First-principles data

- Cu9SbAs2S12 (I-42m, #121), temp. 300 K: r2SCAN median free path (heat carriers) 98 nm, median speed (heat carriers) 2.7 km/s, median lifetime (heat carriers) 33 ps
- Ac3MgAgAs4 (R3m, #160): r2SCAN+rVV10 shear modulus 36 GPa, Young's modulus 92 GPa
- C12H11Br2NO2 (P-1): HSE06 computed least direct gap 2.86 eV, computed band gap with spin-orbit coupling 2.86 eV
- BaMgF4 (barium magnesium fluoride) (Cmc2_1, #36), substitutional sulfur on the fluorine site, on the 4a site, fractional coordinates 0, 0.08, 0.55: r2SCAN with HSE06 band edges (remark: further charges may be stable) transition level above valence band (0/-1) 4.54 eV, transition level below conduction band (0/-1) 4.77 eV
- MgRhSb (F-43m, #216): HSE06 density of states within about 0.2 eV of the Fermi level 0.460 states/eV per atom, mean Fermi velocity 9.154 10⁵ m/s
- Hf2PtS4Se2 (P3m1, #156): r2SCAN+D3(BJ) lattice constant a 3.643 Å, lattice constant c 17.34 Å, density 6.985 g/cm³, mean distance to the nearest neighbour 2.520 Å
- Zr4NiGa (I422, #97), neutral antisite nickel on the zirconium sublattice, simulation box of 24 atoms: GAM density of states within about 0.4 eV of the Fermi level 1.143 states/eV per atom
- GeRuO3 (Cmc21): PET-OMat, harmonic, on a structure that the potential relaxed and DFT didn't lowest optical phonon at Γ (negative if imaginary) by a learned potential 23 cm⁻¹, highest phonon at Γ without the LO shift by a learned potential 791 cm⁻¹, lowest phonon among the waves that double the cell (negative if imaginary) by a learned potential -203 cm⁻¹, most imaginary phonon (negative, or 0 if there is none) by a learned potential -203 cm⁻¹, top of the phonon spectrum by a learned potential 809 cm⁻¹
- CaLaCuSe2S (Cmcm, #63), holes: HSE06 + spin-orbit coupling Seebeck coefficient at 900 K (doping 1e+18 per cm³) 720 μV/K, Seebeck coefficient at 900 K (doping 1e+19 per cm³) 522 μV/K, Seebeck coefficient at 900 K (doping 1e+20 per cm³) 330 μV/K, Seebeck coefficient at 900 K (doping 1e+21 per cm³) 167 μV/K
- CsBa2Fe2F11 (I4/mmm): r2SCAN+U energy above hull 0.0 meV/atom, density 4.33 g/cm³
- GaAs/In0.25Ga0.75As0.3125P0.6875 heterojunction on GaAs(001): HSE06 + spin-orbit coupling electron barrier from the first layer into the second 0.152 eV, hole barrier from the first layer into the second 0.252 eV, computed first layer's gap 1.30 eV, computed second layer's gap 1.71 eV
- MoSe4At (P-1, #2): r2SCAN+rVV10 energy above hull 27 meV/atom, density 6.11 g/cm³, formation energy with spin-orbit coupling -0.342 eV/atom
- Nb2O3F3 (R-3m), (0001) surface, ending in half a plane of F over Nb: r2SCAN work function 5.22 eV
- K3Ag(SO4)2 (P-3m1, #164): r2SCAN mean Bader charge (K) 0.89 e, mean Bader charge (Ag) 0.79 e, mean Bader charge (S) 4.04 e, mean Bader charge (O) -1.44 e
- Ca8IrPd2 (C2/m, #12): r2SCAN reflectance (450 nm) 44 %, reflectance (550 nm) 51 %, reflectance (633 nm) 57 %, reflectance (650 nm) 59 %
- Si (111) covered by Hf2Si: r2SCAN with HSE06 band edges (remark: this method failed its lab check) electron barrier 0.52 eV, hole barrier 0.60 eV